First-principles data

Calculations on the (1 0 0) facet of ordered Zr$_{0.5}$Ti$_{1.5}$Cu (space group P4mm) (outermost layer Ti$_2$Cu, subsurface ZrTiCu) with r2SCAN meta-GGA yield a work function Φ of 3.62 eV.
With HSE06+BSE, we obtain for NiO$_6$SSr (space group P312) (ε$_{biax}$ = -0.5% in the (0001) plane) an E$_{opt}$ (first bright exciton) of 2.377 eV.